{"compound": "Al₃BaGe", "space_group": "I4mm, tetragonal", "method": "r²SCAN", "total magnetic moment [μB/formula unit]": 0.00}
{"compound": "C₁₈H₃₄CoN₄O₁₄", "space_group": "P1̄, triclinic", "method": "r²SCAN+rVV10", "total magnetic moment [μB/formula unit]": 3.00}
{"compound": "Sb3Te2", "space_group": "R-3m", "method": "r²SCAN+rVV10", "total magnetic moment [μB/formula unit]": 0.00}
{"compound": "Mg8ZnN6", "space_group": "Fmmm", "method": "r²SCAN", "total magnetic moment [μB/formula unit]": 0.00}
{"compound": "RhIrBaO₆", "space_group": "P3̄1m, trigonal", "method": "GGA-PBEsol", "total magnetic moment [μB/formula unit]": 0.06}
{"compound": "Mn4GaGe", "space_group": "P4/nmm", "method": "r²SCAN", "total magnetic moment [μB/formula unit]": 0.00}
{"compound": "InGa3Sb2As2", "space_group": "P21", "method": "r²SCAN+rVV10", "total magnetic moment [μB/formula unit]": 0.00}
{"compound": "Ni3SiBi2", "space_group": "P63/mmc", "method": "r²SCAN", "total magnetic moment [μB/formula unit]": 0.00}
{"compound": "Ag₃GdTe₃", "space_group": "R3̄, rhombohedral", "method": "r²SCAN+rVV10", "total magnetic moment [μB/formula unit]": 0.00}
{"compound": "ScS₂", "space_group": "P2₁/c, monoclinic", "method": "r²SCAN+rVV10", "total magnetic moment [μB/formula unit]": 0.00}
{"compound": "AlHg₂Mg₂LiS₆", "space_group": "P1, triclinic", "method": "r²SCAN+rVV10", "total magnetic moment [μB/formula unit]": 0.00}
{"compound": "CdZnSn2N4", "space_group": "I-4", "method": "r²SCAN+rVV10", "total magnetic moment [μB/formula unit]": 0.00}